Formula; Symmetry; System; Method; Cubic forces at classical thermal displacements percent of harmonic; Four phonon percent of heat carrying phonons scattering; Tunnelling percent of conductivity
beta-YF3-type YbF3; -; at 300 kelvin; DFT-r2SCAN; 16; 5; 10
delafossite YCuO2; R-3m; at 600 kelvin; DFT-r2SCAN; 27; 25; 2